Calculations on YAcO2Cl2 (Pmc2_1) with r²SCAN yield a unit cell volume (12 atoms) of 234.7 Å³.

Calculations on GeWO5 (P4/n) with r2SCAN+rVV10 yield a cell volume V (14 atoms) of 166.5 Å³.

With GGA-PBEsol, we obtain for AuCuSn2 (P-3m1) a unit cell volume (4 atoms) of 81.26 Å³.

Calculations on WZnGa2 (I4/mmm) with r2SCAN+rVV10 yield a conventional cell volume of 115.3 Å³, a number of formula units Z of 2 and a volume per atom of 14.41 Å³.

Calculations on AuCu3-type uranium trialuminide with r²SCAN yield a unit cell volume (Z = 1) of 78.84 Å³.

With r²SCAN, we obtain for Sc5Pb3 (P63/mcm) a cell volume V of 388.0 Å³ and a number of formula units Z of 2.

With GFN1-xTB (tight binding), we obtain for InGa2Al3P6 (Cm) a unit cell volume (Z = 2) of 537.5 Å³ and a volume per atom of 22.40 Å³.

With GGA-PBE, we obtain for Ta3Pb3SeS5 (P31m) a unit cell volume of 273.0 Å³, a number of atoms in the cell of 12 and a volume per atom of 22.75 Å³.